Simulation summary

r²SCAN+rVV10 predicts that Ba₆Bi₃O₂ (space group I4/mmm, No. 139) has a 5p-projected electron count per Ba site in the occupied bands of 5.9, an occupied Ba 5p band center relative to the Fermi level of -12.86 eV, a 6s-projected electron count per Bi site in the occupied bands of 1.8, an occupied Bi 6s band center relative to the Fermi level of -9.26 eV, a 6p-projected electron count per Bi site in the occupied bands of 4.7 and an occupied Bi 6p band center relative to the Fermi level of -0.64 eV.
r2SCAN meta-GGA gives YPd₂Au₅ (space group Pbam, No. 55) a 4d-projected electron count per Y site in the occupied bands of 2.1, an occupied Y 4d band center relative to the Fermi level of -3.55 eV, a 4d-projected electron count per Pd site in the occupied bands of 9.4, an occupied Pd 4d band center relative to the Fermi level of -2.57 eV, a 5d-projected electron count per Au site in the occupied bands of 9.7 and an occupied Au 5d band center relative to the Fermi level of -4.48 eV.